DFT results

Task: estimate the r²SCAN with HSE06 band edges result for Ce_Zn in monoclinic zinc molybdenum oxide (Zn3Mo2O9) (P21/m) (site 2a at 0 0 0, in the growth that favours it most).
Answer: formation energy with Fermi level at valence band top (charge +2) -3.15 eV and formation energy with Fermi level at valence band top (charge +1) -0.97 eV

Q: What does r²SCAN with HSE06 band edges give for Ho substituting for Cu in BaCu<sub>2</sub>SnS<sub>4</sub> (P3<sub>1</sub>21, No. 152) (in the growth regime where the defect forms most readily) (remark: further charges may be stable)?
A: The formation energy with Fermi level at valence band top (charge +2) is 1.28 eV, the formation energy with Fermi level at valence band top (charge +1) is 2.57 eV, the formation energy with Fermi level at valence band top (charge 0) is 3.12 eV, the formation energy with Fermi level at valence band top (charge -1) is 4.66 eV, the formation energy with Fermi level at valence band top (charge -2) is 6.13 eV and the formation energy with Fermi level at valence band top (charge -3) is 8.58 eV.

Task: estimate the r²SCAN with HSE06 band edges result for Si_Ga in tetragonal AgGa3As2Se2 (P-4m2) (site 1d at 0 0 0.5, in the growth that favours it most).
Answer: formation energy with Fermi level at valence band top (charge +1) -0.14 eV and formation energy with Fermi level at valence band top (charge 0) 0.79 eV

Q: What does r²SCAN with HSE06 band edges give for Mg on In's site in CuAu-ordered CuInS2 (P-4m2) (in the growth that favours it most)?
A: The formation energy with Fermi level at valence band top (charge 0) is 0.82 eV and the formation energy with Fermi level at valence band top (charge -1) is 0.88 eV.